Computed values

We ran r²SCAN on Sr2Au3Zn4Al [P-4m2] (remark: metallic, and in good metals electrons carry most of the heat) and found that its B/G is 3.47, its speed of longitudinal sound waves is 3.42 km/s, its transverse sound velocity is 1.56 km/s, its average acoustic velocity is 1.76 km/s, its T<sub>D</sub> is 190 K and its lower limit of lattice thermal conductivity is 0.48 W/m-K.

We ran r²SCAN on Ca<sub>2</sub>N<sub>8</sub>Si<sub>5</sub> [Cc] (remark: signs depend on the cell's orientation) and found that its piezoelectric matrix element d<sub>31</sub> (strain-charge form) is 0.3 pC/N, its piezoelectric matrix element d<sub>32</sub> (strain-charge form) is -0.3 pC/N, its piezoelectric matrix element d<sub>33</sub> (strain-charge form) is -1.0 pC/N and its piezoelectric matrix element d<sub>35</sub> (strain-charge form) is -0.8 pC/N.

When AuCaZn<sub>3</sub> [I4mm] is calculated with PET-OMat-S (machine-learned potential), the V/N is 20.0 Å^3/atom.

We ran r²SCAN on MgHfNi4 [F-43m] and found that its compression modulus is 172 GPa.